crystal	symmetry	case	functional	remark	result	experimental value
monoclinic Tl$_{2}$Ca$_{3}$Br$_{8}$	C2/m, monoclinic	-	r2SCAN+rVV10	-	calculated bandgap energy 4.54 eV	-
hexagonal Sc$_{3}$PtCu$_{2}$In$_{3}$	P$\bar{6}$2m, hexagonal	-	DFT (r2SCAN)	-	ε$_{1}$ at 633 nm -3.0; imaginary part of the dielectric function at 633 nm 23	-
rhombohedral HgInPSe	R3m, rhombohedral	-	r2SCAN+rVV10	-	average on-site force constant of Hg 74 N/m; average on-site force constant of In 137 N/m; average on-site force constant of P 166 N/m; average on-site force constant of Se 111 N/m	-
RbCdFe2Cl8	C2/m	-	r2SCAN+U+rVV10	-	principal component of the electric field gradient at the iron site -8.26 ×10²¹ V/m²; quadrupole asymmetry parameter for iron 0.01	-
trigonal CoSb$_{2}$O$_{6}$	P$\bar{3}$1m, trigonal	evaluated at temperature T = 600 K	r2SCAN+U	-	median mean free path Λ of thermal energy carriers 19 nm; median v$_{g}$ (heat carriers) 3.1 km s⁻¹; median relaxation time τ of the heat carriers 5.0 ps	-
hexagonal LaZnGa	P6$_{3}$/mmc, hexagonal	-	DFT (r2SCAN)	-	average vacancy-set energy 1.64 eV	-
orthorhombic YSc$_{3}$In$_{4}$	Pmma, orthorhombic	Sc(2p) photoemission peak, reference: scandium, in space group 194	DFT (r2SCAN)	-	binding energy with respect to E$_{F}$ 398.44 eV; BE shift 0.14 eV; initial-state BE shift 0.50 eV; relaxation contribution to the binding energy shift -0.36 eV	-
magnetoplumbite-type SrGa$_{12}$O$_{19}$	-	(10$\bar{1}$1) facet, Sr termination above 2 O, 3 O (out of 5 O), 3 Ga (out of Ga$_{3}$O$_{2}$), 2 Ga (out of Ga$_{2}$O$_{2}$), GaO$_{4}$ (out of Ga$_{2}$O$_{4}$) and 2 O and, on the other side, Ga (out of Ga$_{2}$O$_{4}$) termination above 2 O (out of Ga$_{2}$O$_{2}$), 2 O (out of Ga$_{3}$O$_{2}$), 2 O (out of 5 O) and 2 Ga	DFT (r2SCAN)	-	average surface energy of the two slab faces 1.81 J/m2; mean direction-averaged surface stress (tensile positive) 0.2 N/m	-
monoclinic Sr$_{2}$PtSb$_{2}$	C2/m, monoclinic	-	r2SCAN+rVV10	-	Sr 4d partial density of states at the Fermi level per eV per Sr atom 0.38; Pt 5d partial density of states at the Fermi level per eV per Pt atom 0.25; Sb 5s partial density of states at the Fermi level per eV per Sb atom 0.030; Sb 5p partial density of states at the Fermi level per eV per Sb atom 0.64	-
ZnGa$_{2}$O$_{4}$ spinel	-	1.5 GPa	DFT (LDA)	-	calculated direct gap E$_{g}$,dir 2.776 eV	-
rhombohedral Ca$_{3}$Pd$_{7}$Zn$_{2}$	R$\bar{3}$m, rhombohedral	-	DFT (r2SCAN)	-	mean Bader atomic volume of calcium 14.0 Å^3; mean Bader atomic volume of palladium 21.3 Å^3; mean Bader atomic volume of zinc 13.6 Å^3	-
orthorhombic MnPd$_{6}$Zn$_{5}$	Cmmm, orthorhombic	-	DFT (r2SCAN)	-	ρλ figure of merit along the worst transport axis 32.5 ×10⁻¹⁶ Ω m²	-
Mg3Se2S	Immm	-	DFT (r2SCAN)	-	principal component of the electric field gradient at the selenium site -1.29 ×10²¹ V/m²; quadrupole asymmetry parameter for selenium 0.32; principal component of the electric field gradient at the sulfur site 1.05 ×10²¹ V/m²; quadrupole asymmetry parameter for sulfur 0.28; abs(C$_{Q}$) for S 1.76 MHz; highest zero-field quadrupole resonance frequency of the S nuclei 0.890 MHz	-
rhombohedral MgCdZn$_{3}$Se$_{5}$	R3m, rhombohedral	-	DFT (r2SCAN)	-	density 4.916 g/cm³; mean nearest-neighbour distance 2.491 angstrom; unit-cell edge length a 4.099 angstrom; c-axis length 50.68 angstrom; mean Se-site bond distance (CN = 4) 2.520 angstrom	-
MnCoRhGe	F-43m	-	DFT (r2SCAN)	-	root-mean-square displacement of Mn along one axis at 298 K 0.065 angstrom; root-mean-square displacement of Co along one axis at 298 K 0.069 angstrom; root-mean-square displacement of Rh along one axis at 298 K 0.065 angstrom; root-mean-square displacement of Ge along one axis at 298 K 0.068 angstrom	-
tetragonal Ba$_{4}$Zr$_{3}$TiO$_{12}$	I4mm, tetragonal	vacancy on the oxygen sublattice (VO), Wyckoff position 2a at (0, 0, -0.0), chemical potentials most favourable to the defect	r2SCAN with HSE06 band edges	further charges may be stable; By its imaginary polar vibration the perfect crystal would distort at 0 K, and these numbers are for the undistorted form	formation energy at the VBM for charge state +2 -6.63 eV; formation energy at the VBM for charge state +1 -2.83 eV; formation energy at the VBM for charge state 0 1.17 eV	-
tetragonal Nb$_{2}$Pb	I4/mmm, tetragonal	-	DFT-PBEsol	-	DOS within ~0.2 eV of E$_{F}$ 0.476 states/eV per atom; Fermi-surface average of v$_{F}$ 4.411 10⁵ m/s	-
trigonal Hg$_{2}$SnS$_{2}$Te	P3m1, trigonal	-	DFT (LDA)	-	calculated bandgap energy 0.00 eV	-
tetragonal HfZr$_{2}$Mg$_{3}$	I4/mmm, tetragonal	(110)-plane biaxial strain: -2%	DFT (r2SCAN)	-	DOS within ~0.4 eV of E$_{F}$ 0.660 states/eV per atom; energy difference ΔE with respect to the unstrained lattice 2.996 meV/atom; mean in-plane stress σ$_{∥}$ (positive = tensile) -1.073 GPa	-
orthorhombic Mg$_{5}$RhIr$_{2}$	Pbam, orthorhombic	-	DFT (r2SCAN)	-	bare Drude plasma energy 3.21 eV; lowest of the three principal unscreened plasma energies 2.54 eV; position of the lowest plasmon resonance 15.42 eV; plasmonic figure of merit −ε′/ε″ at 633 nm 0.38; fraction of incident sunlight absorbed by an opaque specimen 37 %; VLT (10 nm film) 27 %	-
monoclinic LaMgFeSnO$_{6}$	Pc, monoclinic	-	r2SCAN+U	-	electron band mass 46.00 m_e	-
triclinic C$_{10}$H$_{12}$INO$_{6}$S	P1, triclinic	-	r2SCAN+rVV10	-	m*$_{h}$ (19° off [11$\bar{1}$]) 12 m_e; m*$_{h}$ (15° off [111]) 22 m_e	-
triclinic SrAg$_{2}$NpBr$_{8}$	P$\bar{1}$, triclinic	-	r2SCAN+rVV10	-	DOS effective mass m$_{d}$* of the conduction band 7.7 m_e; effective conduction band density of states (300 K) 5.4e+20 per cm³; energy distance to the next-lowest conduction band with the same spin orientation 0.02 eV; energy separation to the opposite-spin conduction band minimum 0.67 eV; hole effective mass m$_{h}$* 3.5 m_e; effective hole mass for density of states calculations 5.2 m_e	-
rhombohedral RbTaO$_{3}$	R$\bar{3}$, rhombohedral	-	DFT (r2SCAN)	-	formation energy from the elements -2.85 eV per atom	-
orthorhombic CaLa$_{5}$Ag$_{6}$	Cmmm, orthorhombic	-	DFT (r2SCAN)	-	interband contribution to ε$_{2}$ at 3 eV 7.0; interband contribution to ε$_{2}$ at 5 eV 6.1	-
Rb3KMg2H8	P-3m1	-	r2SCAN with spin–orbit coupling	-	r2SCAN E$_{g}$ w/ SOC 4.37 eV	-
rhombohedral GdScO$_{3}$	R$\bar{3}$, rhombohedral	evaluated at temperature T = 600 K	DFT (r2SCAN)	-	κ$_{ph}$ ∥ a 3.5 W m⁻¹ K⁻¹; κ$_{lat}$ (b axis) 3.5 W m⁻¹ K⁻¹; lattice thermal conductivity κ$_{l}$ in the c direction 3.3 W m⁻¹ K⁻¹	-
monoclinic BaO$_{2}$	C2/c, monoclinic	-	DFT (r2SCAN)	-	convex hull distance ΔE$_{hull}$ 32 meV/atom; cohesive energy of the solid 4.63 eV per atom; density 5.65 g/cm³	BaO2 (tetragonal, I4/mmm): density = 5.43 g/cm³
monoclinic ZrTi$_{2}$O$_{6}$	Cm, monoclinic	valence-band holes	HSE06 with spin–orbit coupling	-	thermoelectric power at 900 K and a carrier density of 1e+18 cm⁻³ 873 μV/K; thermoelectric power at 900 K and a carrier density of 1e+19 cm⁻³ 675 μV/K; thermoelectric power at 900 K and a carrier density of 1e+20 cm⁻³ 476 μV/K; thermoelectric power at 900 K and a carrier density of 1e+21 cm⁻³ 279 μV/K	-
tetragonal LaTe$_{2}$	P4/nmm, tetragonal	-	r2SCAN+rVV10	metallic, and in good metals electrons carry most of the heat	Pugh ratio (K/G) 2.09; longitudinal wave velocity 3.74 km s⁻¹; transverse speed of sound 2.02 km s⁻¹; Debye-averaged speed of sound 2.26 km s⁻¹; T$_{D}$ 212 K; amorphous limit of the lattice thermal conductivity 0.43 W m⁻¹ K⁻¹	-
cubic TiRhZn$_{2}$	F$\bar{4}$3m, cubic	-	DFT (r2SCAN)	-	formation energy from the elements -0.45 eV per atom	-
orthorhombic CdAsP	I2$_{1}$2$_{1}$2$_{1}$, orthorhombic	-	DFT (r2SCAN)	-	density 5.06 g/cm³; decomposition energy (negative if stable) 30 meV/atom; cohesive energy of the solid 2.59 eV per atom	-